Simulation summary

When SrAu2Sb2 in P4/nmm is calculated with r2SCAN+rVV10, the unit cell volume (Z = 2) is 254.8 Å³ and the volume per atom is 25.48 Å³.
We ran r2SCAN on CaY4Pt5 in P4/mmm, tetragonal and found that its unit cell volume (Z = 1) is 211.8 Å³.
We ran r2SCAN on SrAc2P2 in P4/nmm and found that its unit-cell volume is 734.4 Å³, its number of atoms in the cell is 20 and its volume per atom is 36.72 Å³.
We ran r2SCAN on Cu3FeSe2S2 in Cmm2 and found that its unit cell volume (Z = 2) is 319.6 Å³.
When Cs2LiGaF6 in P-3m1, trigonal is calculated with PBE0, the unit cell volume is 175.9 Å³, the number of atoms in the cell is 10 and the volume per atom is 17.59 Å³.
When FeIr2Al4 in P4_2/mmc, tetragonal is calculated with PBEsol, the unit cell volume is 198.6 Å³ and the number of atoms in the cell is 14.
When Ir4In4AlB in C2/m is calculated with BEEF-vdW, the volume of the unit cell (Z = 2) is 348.9 Å³.
We ran PBEsol on Mg3Al in Pm-3m and found that its unit cell volume is 82.56 Å³ and its number of formula units Z is 1.
We ran r2SCAN on AuVS2 in P6_3/mmc, hexagonal and found that its volume of the conventional unit cell (8 atoms) is 137.3 Å³.
We ran PET-OMat-S (machine-learned potential) on PdCu2Sn in P-6m2, hexagonal and found that its volume of the conventional unit cell is 68.89 Å³ and its number of formula units Z is 1.
When Ba2ScTaO6 in P4/mmm, tetragonal is calculated with LDA, the volume of the conventional unit cell is 134.8 Å³ and the number of atoms in the cell is 10.
We ran CHGNet 0.3.0 (machine-learned potential) on niobium indium carbide MAX phase and found that its unit cell volume (Z = 2) is 129.8 Å³ and its volume per atom is 16.23 Å³.
When Rb3Ac2UTe6 in C2/m, monoclinic is calculated with r2SCAN+rVV10, the volume of the unit cell (24 atoms) is 1001 Å³ and the volume per atom is 41.72 Å³.
We ran PBE on Zr3TiO8 in I-42m, tetragonal and found that its unit cell volume is 271.7 Å³ and its number of formula units Z is 2.
When Sc2WN4 in Fddd, orthorhombic is calculated with vdW-DF2, the unit-cell volume (56 atoms) is 778.5 Å³ and the volume per atom is 13.90 Å³.
When CoFe in R-3m, rhombohedral is calculated with LDA (remark: doubtful), the unit-cell volume (hexagonal axes) is 57.54 Å³, the number of atoms in the cell is 6 and the volume per atom is 9.591 Å³.
When Sr7H12Br2 in P-6 is calculated with r2SCAN, the cell volume V (Z = 1) is 350.1 Å³ and the volume per atom is 16.67 Å³.
We ran r2SCAN on NaUO3 in Pm-3m and found that its unit cell volume (Z = 1) is 77.76 Å³ and its volume per atom is 15.55 Å³.
When HfSSe in P3m1, trigonal is calculated with rev-vdW-DF2, the unit cell volume (3 atoms) is 69.46 Å³.
We ran r2SCAN+rVV10 on rock-salt YN in Fm-3m and found that its conventional cell volume (8 atoms) is 116.6 Å³.
We ran PBE on Sr2NbSnO6 in P4/mmm, tetragonal and found that its volume of the conventional unit cell is 149.0 Å³ and its number of formula units Z is 1.
When WFeB in P-62m is calculated with PBE, the unit cell volume (9 atoms) is 94.41 Å³.
We ran HSE06 on tellurium disulfide (TeS2) in R-3m, rhombohedral and found that its volume of the unit cell (hexagonal axes) is 249.5 Å³ and its number of formula units Z is 3.
When Au3Sn in Fm-3m, cubic is calculated with TPSS, the volume of the unit cell is 306.3 Å³, the number of formula units Z is 4 and the volume per atom is 19.14 Å³.